Computed values

ScAlIn2O6 (space group R3) by DFT-PBEsol → CBM effective mass 0.32 m_0
NaCl-type silver chloride by DFT-PBEsol → CBM effective mass 0.25 m_0 [expt.: electron mass = 0.43 m_e (polaron)]
cristobalite-type BPO4 (space group I-4), at 3 GPa by DFT-PBEsol → CBM effective mass 0.57 m_0
ScCu2InO4 (space group C2/m), +3% uniaxial strain along [001] by DFT-PBEsol → CBM effective mass 0.52 m_0
ordered In0.5Al0.5N (space group R3m) by revPBE+D3(BJ) → CBM effective mass 0.15 m_0
K3Cl2I (space group P-6m2), at 4 GPa by DFT-PBEsol → CBM effective mass 0.42 m_0
antifluorite potassium telluride, +1% biaxial strain in the (001) plane by DFT-PBEsol → CBM effective mass 0.29 m_0
BaCO3 (barium carbonate) (space group R3m), +1.5% uniaxial strain along [0001] by DFT-PBE → CBM effective mass 0.89 m_0
Sc2GaN3 (space group P-3m1) by DFT-PBEsol → CBM effective mass 0.38 m_0
Sr2SnS4 (space group Ama2), +2% uniaxial strain along [100] by DFT-r2SCAN → CBM effective mass 0.47 m_0
SnZnO2 (space group R3m) by DFT-PBEsol → CBM effective mass 0.42 m_0
CaCrO4 (space group I41/amd) by DFT-PBEsol → CBM effective mass 1.28 m_0